DFT results

Mn2IrN (P-6m2, #187) by PBEsol → elastic stiffness coefficient c13 240.6 GPa, elastic stiffness coefficient c33 670.6 GPa, elastic stiffness coefficient c44 142.7 GPa, Poisson's ratio (Hill) 0.279, polycrystalline longitudinal sound velocity 6.843 km s⁻¹, transverse wave speed c_T in a polycrystalline solid 3.791 km s⁻¹
α-MnS, migration of the manganese vacancy, ion charge: 2, path: the easiest by r2SCAN on a learned potential's paths → migration energy barrier 0.82 eV
Cu8ZnIn2 (Immm, #71) by r²SCAN → per-atom electron population of the occupied In(5p) states 2.6, normalized first moment of the occupied In 5p projected density of states about E_F -3.63 eV
Nb2Mo2C3 (C2/m, #12) by r²SCAN → formation energy per atom -0.39 eV atom⁻¹
Tb3ONSe2 (C2/m, #12) by HSE06 → clamped-ion dielectric permittivity ε(∞) 5.81, refractive index n 2.41, Δn 0.086, reflectance in the transparent region below the gap 0.171, electronic part of the polarisability (α_el) 21.6 Å³ per formula unit
Al2MoO4(TeO3)2 (Pnma, #62) by r²SCAN → average volume per atom 12.8 Å³ per atom
Nb2FeCo9 (P4/mmm, #123) by r²SCAN → unscreened plasma energy of the conduction electrons 3.44 eV, smallest principal Drude plasma energy ħω_p 2.76 eV, lowest-energy plasmon 15.94 eV, Q_LSP (−ε′/ε″) at 633 nm 0.02, α_s (opaque sample) 36 %, luminous transmittance T_lum for a 10 nm thin film 11 %
Y2SiMoO8 (I-4, #82) by r2SCAN+D3(BJ)-ATM → formation energy per atom -3.21 eV atom⁻¹